DFT results

r2SCAN meta-GGA predicts that V6CoAl (space group Pm-3) has a colour CIELAB (L*) of 85, a colour CIELAB (a*) of 1, a colour CIELAB (b*) of 2 and a colour CIELAB (C*) of 2. r2SCAN+U+rVV10 predicts that NaNi3O6 (space group Cmcm) has a volume of 11 Å³ per atom. PBEsol+DMFT at 600 K with a fixed double counting, paramagnetic gives MnNi$_{3}$Al$_{4}$ (space group R$\bar{3}$m, #166) (double counting: fixed, bands: pbesol, kelvin: 600) a paramagnet's gap by DMFT of 0.0 eV, a paramagnet's largest lasting local moment along one axis by DMFT of 3.47 μB and a largest instantaneous local moment along one axis by DMFT of 3.64 μB. r2SCAN+rVV10 gives Au2SbI (space group P-3) a formation energy of 0.0 eV per atom. r2SCAN meta-GGA predicts that Ba$_{3}$Rh$_{4}$Ge$_{4}$ (space group I$\bar{4}$3m, #217) has a permittivity at 633 nm (ε1) of 2.2 and a permittivity at 633 nm (ε2) of 13. r2SCAN meta-GGA predicts that CrMnGaN (space group P$\bar{3}$m1, #164) has a nearest neighbours (Cr–N) of 2.03 Å, a nearest neighbours (Mn–N) of 2.03 Å and a nearest neighbours (Mn–Ga) of 2.66 Å. G0W0@r2SCAN, plus r2SCAN's shift by spin-orbit coupling gives Cs2HgSn3Se8 (space group P212121) (on the r2SCAN+rVV10 structure) a calculated band gap of 2.2 eV. As measured, it has a band gap of 1.96 eV (orthorhombic). r2SCAN+D3(BJ) predicts that the neutral nitrogen interstitial (N$_{\mathrm{i}}$) in YPt$_{2}$Al$_{3}$ (space group P$\bar{3}$m1, #164) (54 atoms per supercell) has a density of states within about 0.4 eV of the Fermi level of 0.328 states/eV per atom. r2SCAN+rVV10 gives C$_{14}$H$_{16}$FN$_{5}$O$_{3}$ (space group P$\bar{1}$, #2) an electron density of states mass of 4.7 m_e, an effective density of conduction states at 300 K of 2.5e+20 per cm³, a distance to the next conduction band of 0.42 eV, a hole mass of 8.4 m_e, a hole density of states mass of 6.5 m_e and an effective density of valence states at 300 K of 4.1e+20 per cm³. HSE06+D3(BJ) gives C$_{2}$H$_{6}$N$_{4}$Se$_{2}$ (space group P2$_{1}$/c, #14) (ε$_{biax}$ = +0.5% in the (001) plane) a mean electron effective mass of 2.90 electron masses. vdW-DF3-opt1 predicts that VIr2 (space group C2/m) has a calculated band gap of 0.0 eV. HISS gives CaAu$_{2}$P (space group Cm, #8) (remark: without LO-TO splitting) a highest zone-center phonon frequency of 353 cm⁻¹. r2SCAN meta-GGA predicts that NiRhAl$_{2}$ (space group P4/mmm, #123) has a states at the Fermi level of 0.39 per eV per atom. r2SCAN+rVV10 gives K$_{5}$AsS$_{4}$Cl$_{2}$ (space group Amm2, #38) a distance to the next valence band of 0.17 eV. r2SCAN meta-GGA predicts that Ni$_{2}$HfGe (space group Cmcm, #63) has a volume of 14 Å³ per atom. HSE06 hybrid DFT gives V$_{2}$CPb (space group P6$_{3}$/mmc, #194) a lowest optical phonon at the zone centre (negative if imaginary) of 46.46 cm⁻¹. r2SCAN meta-GGA predicts that AgTeO$_{4}$ (space group P2$_{1}$/c, #14) has an electrons per atom (filled shells, O 2p) of 5.0 and a band centre from the valence band top (filled shells, O 2p) of -3.57 eV. HSE06 with spin–orbit coupling gives Sb2Te2S (space group R-3m) a undoped Seebeck coefficient with scattering by density of states (600 K) of -62 μV/K and a undoped Seebeck coefficient with scattering by density of states (900 K) of -58 μV/K. r2SCAN+rVV10 predicts that PbDyAgCl$_{6}$ (space group P$\bar{3}$1c, #163) (remark: 4f levels left out) has an energy above hull of 39 meV/atom, a density of 4.57 g/cm³ and a formation energy with spin-orbit coupling of -1.774 eV/atom. r2SCAN meta-GGA predicts that Na2TeO4 (space group Pbcn) has a mean phonon frequency (Na) of 200 cm-1, a mean phonon frequency (Te) of 246 cm-1 and a mean phonon frequency (O) of 448 cm-1. r2SCAN meta-GGA gives Rh2PtAl (space group Cmmm) a nearest neighbours (Rh–Al) of 2.68 Å and a nearest neighbours (Rh–Pt) of 2.68 Å. r2SCAN meta-GGA gives CrNiPt$_{3}$ (space group Cmcm, #63) a resistivity times mean free path along worst axis of 24.7 ×10⁻¹⁶ Ω m². r2SCAN meta-GGA predicts that alpha-GaN (remark: signs depend on the cell's orientation) has a Pockels coefficient (r33) of 0.56 pm/V, a Pockels coefficient (r13) of -0.31 pm/V and a Pockels coefficient (r51) of -0.04 pm/V. r2SCAN meta-GGA predicts that Ag$_{6}$ZnF$_{8}$ (space group R$\bar{3}$, #148) has a strongest infrared line of 213 cm-1, a strongest infrared line's intensity of 948 km/mol, a total infrared intensity of 2795 km/mol and a highest polar longitudinal frequency of 392 cm-1. G0W0+BSE gives IrAlF$_{6}$ (space group R$\bar{3}$, #148) an energy of the lowest bright exciton of 6.103 eV. r2SCAN+U predicts that Pu$_{2}$Br$_{2}$Cl$_{3}$ (space group C2/m, #12) has a volume of 27 Å³ per atom. HSE06 hybrid DFT predicts that AlSb (space group F-43m) (+2.4% biaxial strain in the (110) plane, other dimensions held) has a calculated band gap of 1.6 eV. Measurements on unstrained AlSb (zincblende, F-43m) find a band gap of 1.62 eV. r2SCAN+rVV10 gives Hg$_{5}$Te$_{4}$Se (space group R3m, #160) an elastic constant (C11) of 66.7 GPa, an elastic constant (C12) of 35.7 GPa, an elastic constant (C13) of 31.6 GPa, an elastic constant (C33) of 70.4 GPa, an elastic constant (C44) of 11.0 GPa and an elastic constant (C14) of -6.1 GPa. r2SCAN meta-GGA gives the (3 1 0) face of Tl$_{2}$CdGeTe$_{4}$ (space group I$\bar{4}$2m, #121) a surface energy of 0.2 J/m². r2SCAN meta-GGA gives SrCuAl$_{2}$ (space group Cmcm, #63) a volume of 22 Å³ per atom. r2SCAN+rVV10 predicts that NdScSb (space group I4/mmm, #139) has a field gradient Vzz (Sc) of -2.41 ×10²¹ V/m², a field gradient's asymmetry (Sc) of 0.20, a quadrupole coupling size (Sc) of 12.8 MHz, a highest NQR line (Sc) of 2.74 MHz, a field gradient Vzz (Sb) of 0.39 ×10²¹ V/m² and a field gradient's asymmetry (Sb) of 0.00. SevenNet-0 (machine-learned potential) gives FeSc2Si2 (space group Immm) a shear modulus (Hill average) of 45.16 GPa, a Young's modulus (Hill average) of 119.6 GPa, a Poisson's ratio (Hill average) of 0.324, a longitudinal speed of sound in a polycrystal of 6.499 km/s, a transverse speed of sound in a polycrystal of 3.315 km/s and an elastic Debye temperature of 436.0 K.